Compound & Space group & Case & Theory & Donor level below the CBM [eV] & Acceptor transition level relative to the valence band maximum [eV] & Deepest defect transition level, from the nearer of the VBM and CBM [eV] & ΔE$_{form}$(H_i, q = +1) at the VBM [eV] \\
\hline
tetragonal AgAlSi$_2$As$_4$ & I-4, #82 & H interstitial & r²SCAN, against HSE06's band edges & 0.59 & 0.84 & 0.59 & 0.96 \\